DFT results

Q: What does r2SCAN give for K2ReCl2F4 (space group C2/m, No. 12)?
A: The density is 3.92 g/cm³, the energy above competing phases is 27 meV/atom and the cohesive energy is 4.05 eV/atom.

Task: estimate the r2SCAN result for a-Fe68B26Ta6 (remark: a learned potential made the glass).
Answer: density 8.18 g/cm³

Task: estimate the r2SCAN result for MnPd2Zn (space group Pmma, No. 51).
Answer: density 9.48 g/cm³, energy above competing phases 111 meV/atom, cohesive energy 3.68 eV/atom and states at Fermi level 0.28 per eV per atom

Task: estimate the r2SCAN+rVV10 result for melt-quenched amorphous 65.6HfO2–23.3ZrO2–11.1Y2O3 (mol%) (remark: a learned potential made the glass).
Answer: density 7.821 g/cm³, Young's modulus 142.652 GPa, mean coordination of the cations 6.529, mean bond length 2.159 Å and formation energy -3.757 eV/atom

Q: What does r2SCAN give for WRu3 (space group P63/mmc)?
A: The density is 14.40 g/cm³, the energy above competing phases is -3 meV/atom, the cohesive energy is 6.77 eV/atom and the states at Fermi level is 1.00 per eV per atom.

Q: What does r2SCAN+rVV10 give for CoAl2S4 (space group P21/m, No. 11)?
A: The density is 2.97 g/cm³ and the cohesive energy is 4.58 eV/atom.

Task: estimate the r2SCAN result for amorphous Cu31Zr27Zn26Si16 (remark: a learned potential made the glass).
Answer: density 6.971 g/cm³ and formation energy -0.273 eV/atom

Task: estimate the r2SCAN+rVV10 result for amorphous Ge39Sb20Te41 (remark: a learned potential made the glass).
Answer: density 5.644 g/cm³, Young's modulus 30.317 GPa, mean coordination 3.040, mean bond length 2.723 Å and formation energy 0.074 eV/atom

Task: estimate the r2SCAN result for TaFe9Al2 (space group P4/mmm, No. 123).
Answer: density 8.29 g/cm³

Q: What does HSE06 give for BaTiAs2S8 (space group P-3, No. 147)?
A: The density is 3.492 g/cm³, the mean distance to the nearest neighbour is 2.299 Å, the lattice constant a is 6.070 Å, the lattice constant c is 8.814 Å and the mean distance from As to its 4 nearest neighbours is 2.180 Å.

Task: estimate the r2SCAN+rVV10 result for melt-quenched amorphous 71.3HfO2–17Lu2O3–11.7SiO2 (mol%) (remark: a learned potential made the glass).
Answer: density 8.675 g/cm³, Young's modulus 141.092 GPa, mean coordination of the cations 6.101, mean bond length 2.116 Å and formation energy -3.668 eV/atom

Task: estimate the r2SCAN+rVV10 result for Li2Sn2Te3 (space group R-3m, No. 166).
Answer: density 5.33 g/cm³, energy above competing phases 43 meV/atom and cohesive energy 3.15 eV/atom

Task: estimate the r2SCAN+U result for Ti3Ta2V4WO20 (space group Cm, No. 8).
Answer: density 5.41 g/cm³ and energy above competing phases 24 meV/atom

Task: estimate the r2SCAN+U result for CaNiPtO4 (space group Imma, No. 74).
Answer: density 6.82 g/cm³

Task: estimate the r2SCAN+rVV10 result for amorphous Al83Ta17 oxide (remark: a learned potential made the glass).
Answer: density 4.466 g/cm³, Young's modulus 160.073 GPa, mean coordination of the cations 4.893, mean bond length 1.849 Å and formation energy -3.180 eV/atom

Q: What does r2SCAN give for Cu3ZnO4 (space group P-1)?
A: The density is 5.99 g/cm³, the energy above competing phases is 41 meV/atom and the cohesive energy is 4.01 eV/atom.